DFT results

r²SCAN run on FeRuAlP (Pmm2), 1 + 1 superlattice (remark: doubtful) finished: volume = 13 Å³/atom
r2SCAN+rVV10 run on Fm-3m Al(110) on I-42d CuGaTe2(110) (remark: this method failed a lab check: work of separation) finished: work of separation (WoS) = 0.904 J m-2
HSE06 with spin–orbit coupling run on Bi3InSn2Se8 (C2/m, monoclinic) finished: conductivity-to-relaxation-time ratio (undoped, most conductive direction, 300 K) = 0.61 ×10¹⁸ per Ω m s, conductivity-to-relaxation-time ratio (undoped, most conductive direction, 600 K) = 3.8 ×10¹⁸ per Ω m s, conductivity-to-relaxation-time ratio (undoped, most conductive direction, 900 K) = 8.4 ×10¹⁸ per Ω m s, undoped electrical conductivity over relaxation time along the second principal axis at 300 K = 0.35 ×10¹⁸ per Ω m s, undoped electrical conductivity over relaxation time along the second principal axis at 600 K = 2.1 ×10¹⁸ per Ω m s, undoped electrical conductivity over relaxation time along the second principal axis at 900 K = 4.4 ×10¹⁸ per Ω m s
r²SCAN run on SrLaPd2 (Amm2, orthorhombic) finished: mean interband ε″ (800–2500 nm) = 19
r²SCAN run on AuSe (C2/c, monoclinic) finished: volume-normalized absorption cross section of a small nanosphere in water (400–700 nm) = 17 μm²/μm³, volume-normalized absorption cross section of a small nanosphere in water (700–1350 nm) = 1.8 μm²/μm³
r2SCAN with spin–orbit coupling run on Sr4Zr3O10 (I4/mmm, tetragonal), electrons in the conduction band finished: S (600 K, doping 1e+18 cm⁻³) = -561 μV K⁻¹, S (600 K, doping 1e+19 cm⁻³) = -363 μV K⁻¹, S (600 K, doping 1e+20 cm⁻³) = -173 μV K⁻¹, S (600 K, doping 1e+21 cm⁻³) = -62 μV K⁻¹
r2SCAN+D3(BJ)-ATM run on Nb2Ti2CN3 (Pm, monoclinic) finished: density of states within about 0.2 eV of the Fermi energy = 0.640 states/eV per atom
r2SCAN+rVV10 run on Pm-3m K3OI(100) on C2/c BiVO4(010) finished: work of separation (WoS) = 1.69 J m-2, minimum distance across the interface d_min = 2.14 Å, interface dipole = -4.35 eV
rVV10 run on C6N4 (P2_1/c, monoclinic) finished: formation enthalpy = 0.5 eV/atom
r²SCAN run on La2Ir12P7 (P-6, hexagonal) finished: NN Ir–P separation = 2.24 Å, NN La–P separation = 3.05 Å, NN La–Ir separation = 3.07 Å
r2SCAN+rVV10, against HSE06's band edges run on BeHgSi2As4 (I-4, tetragonal), point defect H(i) finished: position of the defect's donor level below E_CBM = 0.95 eV, EA − EV = 0.73 eV, distance of the deepest charge transition level from the closer band edge = 0.73 eV, ΔE_form(H_i, q = +1) at the VBM = 1.12 eV
r2SCAN+rVV10 with HSE06 band edges run on ZnBeTe2 (Pmn2_1, orthorhombic), point defect V(Zn), at the defect's most favorable μ limit (remark: further charges may be stable) finished: defect formation energy at mid-gap = -0.02 eV